r2SCAN+rVV10 predicts that InAl3As4 (P-43m) has a magnetic moment of 0.00 μB/formula unit.
DFT (r2SCAN) predicts that Na2Zn2O3 (P2_1/c) has a magnetic moment of 0.00 μB/formula unit.
DFT (r2SCAN) gives ZrTi3Mn6Co2 (P3m1) a magnetic moment of 15.67 μB/formula unit.
DFT (r2SCAN) predicts that NbVNiRh (Pmmm) has a magnetic moment of 0.00 μB/formula unit.
DFT (r2SCAN) predicts that Ba2ZnAs2 (Ibam) has a magnetic moment of 0.00 μB/formula unit.
DFT (r2SCAN) gives InW2N3 (P-6m2) a magnetic moment of 0.00 μB/formula unit.
DFT (r2SCAN) predicts that Li4IrGa2 (R-3m) has a magnetic moment of 0.00 μB/formula unit.
rev-vdW-DF2 predicts that Si24OSe47 (P1) has a magnetic moment of 0.00 μB/formula unit.
PBEsol+U gives CrFeF6 (R-3) (remark: not the ground state) a magnetic moment of 8.0 μB/formula unit.
r2SCAN+rVV10 gives RbNaCdO2 (I-4m2) a magnetic moment of 0.00 μB/formula unit.
DFT (r2SCAN) gives Mg3Ag6Zn (P21/m) a magnetic moment of 0.00 μB/formula unit.
DFT (r2SCAN) predicts that BaBeGeO4 (Cm) has a magnetic moment of 0.00 μB/formula unit.
DFT (r2SCAN) gives W2Cr3Si (R-3m) a magnetic moment of 0.10 μB/formula unit.
DFT (r2SCAN) gives Y2Zn16In (R3m) a magnetic moment of 0.00 μB/formula unit.
DFT (r2SCAN) gives Al2Ti2SnSi2O13 (P312) a magnetic moment of 0.00 μB/formula unit.
rev-vdW-DF2 predicts that NH4MgF3 (P-4m2) has a magnetic moment of 0.00 μB/formula unit.
DFT-LDA predicts that CoPtCu6 (P-6m2) (remark: another spin order may be lower) has a magnetic moment of 1.51 μB/formula unit.
DFT (r2SCAN) predicts that Zr6Rh2Pt (I422) has a magnetic moment of 0.00 μB/formula unit.
WC predicts that TaCo2 (Fd-3m) has a magnetic moment of 0.55 μB/formula unit.
DFT (r2SCAN) predicts that MoRh3 (Pm-3m) has a magnetic moment of 0.00 μB/formula unit.
DFT (r2SCAN) predicts that MoN2 (P63/mmc) has a magnetic moment of 0.00 μB/formula unit.
DFT (r2SCAN) gives Rh2Ge3Te3 (R-3) a magnetic moment of 0.00 μB/formula unit.
DFT (r2SCAN) predicts that Ra2SiO4 (C2/c) has a magnetic moment of 0.00 μB/formula unit.
DFT (r2SCAN) predicts that Ag3Pb4F12 (Im-3) has a magnetic moment of 1.00 μB/formula unit.
hybrid DFT (HSE06) gives cubic perovskite barium lithium fluoride a magnetic moment of 0.00 μB/formula unit.
r2SCAN+rVV10 gives MnTe5F (P-1) (remark: another spin order may be lower) a magnetic moment of 4.14 μB/formula unit.
r2SCAN+U gives Cr3(P2O7)2 (P-1) a magnetic moment of 2.00 μB/formula unit.
DFT (r2SCAN) predicts that Cs2CdSnO4 (I-4) has a magnetic moment of 0.00 μB/formula unit.
DFT (r2SCAN) gives GaZr2MoN5 (P-1) a magnetic moment of 0.00 μB/formula unit.
DFT (r2SCAN) gives RbS2VO7 (P1) (remark: another spin order may be lower) a magnetic moment of 2.00 μB/formula unit.
MS0 predicts that Mn5InAl4 (P4/mmm) (remark: another spin order may be lower) has a magnetic moment of 12.39 μB/formula unit.
DFT (r2SCAN) predicts that MnTi2O6 (Pnnm) has a magnetic moment of 0.00 μB/formula unit.